First-principles data

| compound | symmetry | theory | (ρλ)_max (worst transport axis) [×10⁻¹⁶ Ω m²] |
|---|---|---|---|
| Ca2Y | P-3m1 | r2SCAN | 29.5 |
| Zr4RhGe | I422 | r2SCAN | 36.4 |
| CrCoP2 | Pmc21 | r2SCAN | 50.8 |
| TaV4Al3 | Pmmm | r2SCAN | 133 |